Simulation summary

At the r²SCAN+rVV10 level, ordered Mg₀.₅Zn₁.₅NI (space group No. 61) shows a shear modulus of elasticity of 19 GPa and a Young's modulus of 50 GPa.
At the r²SCAN+rVV10 level, ZrBaN₂ (space group No. 129) shows a max. AOFM for longitudinal acoustic waves of 18.06 10⁻¹⁵ s³/kg, a largest Brillouin scattering figure of merit n⁷p²/ρv of 206.5 10⁻⁹ m² s/kg, a pressure coefficient of the mean refractive index of 5.18 10⁻³ per GPa and a largest stress-optical coefficient of 22.1 per TPa.
According to r2SCAN, silicon dissolved at low concentration in Pt₅Se₄ (space group No. 14) (remark: it replaces Se) has a solution energy referenced to the solute chemical potential at saturation of 1.29 eV and a volume change of -2.9 Å³ per solute atom.
According to r2SCAN, the (0001) surface of Sc5Ge3 (space group P63/mcm) (ending in half a plane of Sc over Sc3Ge3) has a mean of the two principal surface stresses (tension positive) of 0.1 N/m.
According to r2SCAN, Sc5Ru4Pb (space group P4/mmm) has an abs. cross section per particle volume (small sphere in water, 400–700 nm) of 15 μm²/μm³ and an abs. cross section per particle volume (small sphere in water, 700–1350 nm) of 6.6 μm²/μm³.
According to r²SCAN+rVV10 shifted to the HSE06 gap, TlLiRbCl₃ (space group No. 11) has a static refractive index n(0) of 1.70, an optical dielectric constant of 2.90, a refractive index at 589 nm of 1.74, a birefringence Δn at long wavelengths of 0.033, a birefringence (λ = 589 nm) of 0.037 and an Abbe value of 29.
According to r²SCAN+rVV10, the (101) Sr₅As₂OS surface (space group No. 123) (a half-occupied layer of Sr₂O termination above Sr, from the bulk band edges) has a valence band maximum below the vacuum level of 2.4 eV.
At the r²SCAN with HSE06's shift level, amorphous In57Ge26Zn12Hf5 oxide (remark: a learned potential made the glass) shows a refractive index at 633 nm of 2.011.
According to HSE06 with spin–orbit coupling, a GaSb/In₀.₇₅Al₀.₂₅As₀.₅₆₂₅Sb₀.₄₃₇₅ heterostructure, strained to GaSb (001) has an electron barrier from GaSb into In₀.₇₅Al₀.₂₅As₀.₅₆₂₅Sb₀.₄₃₇₅ of -0.386 eV, a hole barrier from GaSb into In₀.₇₅Al₀.₂₅As₀.₅₆₂₅Sb₀.₄₃₇₅ of 0.327 eV, a calculated Eg(GaSb) of 0.589 eV and a calculated Eg(In₀.₇₅Al₀.₂₅As₀.₅₆₂₅Sb₀.₄₃₇₅) of 0.530 eV.
According to HSE06, a missing O atom in lanthanum disilicate (La₂Si₂O₇) (space group No. 1) (site 1a at 0.64 0.04 0.01) has a charge-state transition level (0/+2) referenced to the VBM of 3.64 eV, a charge-state transition level (0/+2) under the CBM of 2.52 eV, an acceptor ionization energy (-1/0) of 5.82 eV and a charge-state transition level (-1/0) under the CBM of 0.34 eV.
According to r²SCAN+U, Fe₅Li₆O₁₂ (space group No. 5) has a first-neighbor distance r(Fe–O) of 1.84 Å and a first-neighbor distance r(Li–O) of 1.97 Å.
At the r²SCAN+rVV10 level, ZrLa₄As₅ (space group No. 79) shows a ρ × λ (worst axis) of 41.0 ×10⁻¹⁶ Ω m².